r²SCAN+U gives orthorhombic CaMnSnO₄ (Imma, orthorhombic) a formation energy relative to the convex hull of 52 meV atom⁻¹, a ρ_calc of 4.81 g/cm^3 and a formation enthalpy with spin-orbit coupling of -2.357 eV atom⁻¹.
r²SCAN+rVV10 predicts that a film of tetragonal InPS₄ (100) on TiO₂ (100) (P4₂/mnm) has a work of separation of 0.38 J/m^2, a shortest interfacial contact distance of 2.14 Å and an interface dipole (ID) of -0.31 eV.
PBEsol+DMFT at 600 K with a fixed double counting, paramagnetic predicts that cubic Ta₁₅CrC₁₆ (Im3̄m, cubic) (double counting: fixed, bands: pbesol, kelvin: 600) has a calculated paramagnetic-phase band gap from dynamical mean-field theory of 0.0 eV, a DMFT mass renormalization of 1.48, a DMFT-calculated electronic heat capacity coefficient per f.u. of 41.0 mJ/(mol K²), a local magnetic moment at long times in dynamical mean-field theory of 1.45 μB and a DMFT local moment μ_loc (instantaneous) of 2.37 μB.
HSE06 gives orthorhombic MgGa₂GeN₄ (Cmc2₁, orthorhombic) a calculated E_g of 3.34 eV.
r²SCAN+U gives monoclinic InVSbO₆ (C2/c, monoclinic) a spontaneous magnetization of 0.11 T.
r²SCAN+D4 predicts that Ag2Al (Cm) has a mean density of states in a window of roughly ±0.4 eV centred on E_F of 0.258 states/eV per atom.
r²SCAN+U+rVV10 gives orthorhombic Tl₃CoBr₆ (Cmc2₁, orthorhombic) a volume of 33.7 Å³ per atom.
r²SCAN+rVV10 gives a film of triclinic Nb₂Se₉ (001) on cubic BeSe (100) a work of separation of 0.282 J/m^2, a shortest interfacial contact distance of 2.19 Å and an interface dipole (ID) of -0.540 eV.
r²SCAN+rVV10 predicts that monoclinic C₁₂H₁₂AlCl₂N (P2₁, monoclinic) has a bulk modulus of 11 GPa.
r²SCAN+U predicts that triclinic Fe₂AlVO₆ (P1, triclinic) has a ρ_calc of 4.82 g/cm^3 and an energy relative to competing phases of 43 meV atom⁻¹.
HSE06 predicts that BiRuF6 (R-3) has a high-frequency relative permittivity of 2.92, a refraction index of 1.71, a linear birefringence of 0.046, a normal-incidence reflectance below the band gap of 0.068 and an α_e of 11.2 Å³ per formula unit.
r2SCAN predicts that orthorhombic Ga₄Se₃ (Pnnm, orthorhombic) has a shortest Ga–Ga distance of 2.44 Å and a distance between the nearest gallium and selenium atoms of 2.46 Å.
r2SCAN gives orthorhombic AuV₂S₄ (Imm2, orthorhombic) a vibrational free energy at 50 K of 48 meV atom⁻¹, a vibrational free energy at 100 K of 46 meV atom⁻¹, a vibrational free energy at 200 K of 33 meV atom⁻¹, a vibrational free energy at 298 K of 11 meV atom⁻¹, a vibrational free energy at 600 K of -95 meV atom⁻¹ and a vibrational free energy at 1000 K of -294 meV atom⁻¹.
r2SCAN gives Y3PtIn3Si2 (P-62m) a plasma frequency of 3.28 eV, an rms band velocity at the Fermi level of 4.32 ×10⁵ m/s, a ρ·λ of 21.7 ×10⁻¹⁶ Ω m², a minimum unscreened plasma frequency of 2.97 eV, a largest intraband plasma frequency of 3.42 eV and a resistivity–mean free path product along the best axis of 20.2 ×10⁻¹⁶ Ω m².
r²SCAN+rVV10 predicts that monoclinic Rb₂AgAu₃I₈ (C2/c, monoclinic) has a formation energy of -0.59 eV atom⁻¹.
r²SCAN on a learned potential's paths gives V(Zn) migration in hexagonal TaZn₂ (P6₃/mmc, hexagonal) (path: the easiest that leads in all three directions) an E_m (3D) of 0.75 eV.